First-principles data

At the r2SCAN meta-GGA level, Sr2Mn2OSe2F2 in I4/mmm shows an upper limit of the phonon spectrum of 487 1/cm, a highest Γ-point LO phonon wavenumber of 486 1/cm, an average phonon frequency ⟨ω⟩ of 183 1/cm, a Debye temp. (from avg. phonon frequency) of 351 K, a widest phononic band gap of 57 1/cm and a zero-point energy of 34.0 meV per atom.

At the HSE12 level, NbW2MoS8 in P3m1 (-1.2% uniaxial strain along [1-100]) shows a calculated band gap of 0.0 eV.

At the DFT (PBEsol) level, RbMgBi in P4/nmm (-0.75% biaxial strain in the (110) plane) shows a volume of 35 Å^3/atom.

At the r2SCAN meta-GGA level, MoRu6Al5 in Immm shows a resistivity × MFP, worst axis of 27.3 ×10⁻¹⁶ Ω m².